Calculated properties

Hf4As3P (space group P-3m1) was studied in r2SCAN, where its N_5d(EF) of Hf in states/(eV·Hf atom) equals 0.45, its N_4s(EF) of As in states/(eV·As atom) equals 0.004, its N_4p(EF) of As in states/(eV·As atom) equals 0.042 and its N_3p(EF) of P in states/(eV·P atom) equals 0.031. TaFeP (space group Pnma) was studied in r2SCAN, where its N_5d(EF) of Ta in states/(eV·Ta atom) equals 0.24, its N_3d(EF) of Fe in states/(eV·Fe atom) equals 0.40 and its N_3p(EF) of P in states/(eV·P atom) equals 0.022.